{"compound": "trigonal YPdPt2Ga2", "space_group": "P-3m1, #164", "method": "DFT (r2SCAN)", "elastic constant C11 [GPa]": 254, "elastic constant C12 [GPa]": 129, "elastic constant C13 [GPa]": 99.2, "elastic constant C33 [GPa]": 138, "elastic constant C44 [GPa]": 48.3, "elastic constant C14 [GPa]": 17.9}
{"compound": "monoclinic MnSbSe4", "space_group": "P2/m, #10", "method": "r²SCAN+rVV10", "elastic constant C44 [GPa]": 40.6, "elastic constant C55 [GPa]": 12.8, "elastic constant C66 [GPa]": 8.2, "elastic constant C15 [GPa]": -0.9, "elastic constant C25 [GPa]": -5.7, "elastic constant C35 [GPa]": 5.2}
{"compound": "tetragonal HfZn2Ga", "space_group": "P4/mmm, #123", "method": "DFT (r2SCAN)", "elastic constant C11 [GPa]": 211, "elastic constant C12 [GPa]": 80.4, "elastic constant C13 [GPa]": 71.1, "elastic constant C33 [GPa]": 194, "elastic constant C44 [GPa]": 83.4, "elastic constant C66 [GPa]": 92.5}
{"compound": "monoclinic Zr5S2", "space_group": "C2/c, #15", "method": "DFT (r2SCAN)", "elastic constant C46 [GPa]": -12.3}
{"compound": "AgV2(PO4)(P2O7)", "space_group": "C2/c", "method": "r²SCAN+U", "elastic constant C11 [GPa]": 144, "elastic constant C12 [GPa]": 72.1, "elastic constant C13 [GPa]": 73.0, "elastic constant C22 [GPa]": 191, "elastic constant C23 [GPa]": 90.9, "elastic constant C33 [GPa]": 180}
{"compound": "triclinic C14H28N2O4", "space_group": "P-1, #2", "method": "r²SCAN+rVV10", "elastic constant C44 [GPa]": 5.1, "elastic constant C55 [GPa]": 5.7, "elastic constant C66 [GPa]": 7.8, "elastic constant C14 [GPa]": 2.0, "elastic constant C15 [GPa]": -0.4, "elastic constant C16 [GPa]": -3.8}
{"compound": "orthorhombic BaSrCu2As4", "space_group": "Amm2, #38", "method": "DFT (r2SCAN)", "elastic constant C44 [GPa]": 44.5, "elastic constant C55 [GPa]": 28.1, "elastic constant C66 [GPa]": 19.7}
{"compound": "monoclinic Ta6W2Mo", "space_group": "C2/m, #12", "method": "DFT (r2SCAN)", "elastic constant C46 [GPa]": -5.3}
{"compound": "Eu3InP3", "space_group": "Pnma", "method": "r²SCAN+rVV10", "elastic constant C44 [GPa]": 39.3, "elastic constant C55 [GPa]": 31.0, "elastic constant C66 [GPa]": 34.2}
{"compound": "monoclinic C5H10ClN3", "space_group": "P2_1/c, #14", "method": "r²SCAN+rVV10", "elastic constant C11 [GPa]": 19.4, "elastic constant C12 [GPa]": 12.4, "elastic constant C13 [GPa]": 13.6, "elastic constant C22 [GPa]": 25.4, "elastic constant C23 [GPa]": 14.2, "elastic constant C33 [GPa]": 31.7}
{"compound": "CaCu3P2", "space_group": "C2/m", "method": "DFT (r2SCAN)", "elastic constant C46 [GPa]": 2.6}
{"compound": "orthorhombic MnGa2TeO8", "space_group": "Cmmm, #65", "method": "r²SCAN+U", "elastic constant C44 [GPa]": 113, "elastic constant C55 [GPa]": 122, "elastic constant C66 [GPa]": 46.8}